Simulation summary

We ran PET-OMAD-S (machine-learned potential) on SrLaCu4Si4 [Cmmm, No. 65] and found that its direction-averaged CLTE at 300 K is 12.59 ppm/°C, its average Grüneisen parameter at 300 K is 1.588, its isobaric heat capacity at 300 K is 234.1 J/(mol K) and its S_298.15 is 308.4 J/(mol K).

We ran PBEsol+DMFT at 600 K with a fixed double counting on KAu4Sn6 [Fddd, No. 70] and found that its DMFT magnetic-ion character of the band-edge states (lesser of the two edge values, 0 if there is no gap or a broad band defines it) is 0.00 % and its electronic heat capacity coefficient by DMFT is 9.0 mJ/(mol K²).